tetragonal Pr4UN5 (space group I4/m) was studied in r2SCAN+rVV10, where its volume of the conventional unit cell (Z = 2) equals 333.8 Å³.
Within r²SCAN, tetragonal ordered Sc0.75Ga0.25N (space group I4/mmm) is found to have a volume of the conventional unit cell (16 atoms) of 175.4 Å³.